Calculated properties

InGaAlP<sub>3</sub> (space group No. 36), (1 1 0)-oriented surface, 3.9 Å film
functional: r2SCAN
surface ionization energy: 5.92 eV

Ba<sub>2</sub>CuGe<sub>2</sub>O<sub>7</sub> (space group No. 113), (1 1 0)-oriented surface, top layer Ba, then 2 O, from the bulk band edges
functional: r2SCAN
surface ionization energy: 4.04 eV

SrSeO4 (space group P21/c), (001) surface, 6.9 Å film
functional: HSE12s
surface ionization energy: 9.07 eV

Bi<sub>3</sub>ScO<sub>6</sub> (space group No. 148), (10-10)-oriented surface, top layer Bi, then Bi, O (out of 3 O), O, 2 O (out of 3 O) and BiO, from the bulk band edges
functional: r2SCAN
surface ionization energy: 4.90 eV

Cu<sub>2</sub>GeO<sub>3</sub> (space group No. 9), (0 1 0)-oriented surface, top layer O, then Cu, from the bulk band edges
functional: r2SCAN
surface ionization energy: 4.87 eV

barium fluorotitanate (space group No. 166), (11-20)-oriented surface, 14.8 Å film
functional: HISS+SOC
surface ionization energy: 11.63 eV

CdSiN2 (space group Pna21), (010) surface, 16.7 Å film
functional: r²SCAN+SOC
surface ionization energy: 5.72 eV

BeZn<sub>3</sub>S<sub>4</sub> (space group No. 121), (1 0 0)-oriented surface, 7.8 Å film
functional: LDA
surface ionization energy: 6.42 eV

Ruddlesden-Popper Sr<sub>3</sub>Fe<sub>2</sub>O<sub>6</sub> (space group No. 139), (1 0 1)-oriented surface, top layer FeO, then O, from the bulk band edges
functional: r²SCAN+U
surface ionization energy: 4.74 eV

Ga<sub>2</sub>SiTe (space group No. 122), (1 1 0)-oriented surface
functional: r²SCAN+rVV10
surface ionization energy: 4.97 eV

Cd<sub>2</sub>Hg<sub>2</sub>STe<sub>3</sub> (space group No. 160), (11-20)-oriented surface, 6.7 Å film
functional: PBEsol
surface ionization energy: 5.22 eV

Rb<sub>2</sub>KCoH<sub>6</sub> (space group No. 225), (1 1 0)-oriented surface, 8.8 Å film
functional: HISS
surface ionization energy: 5.27 eV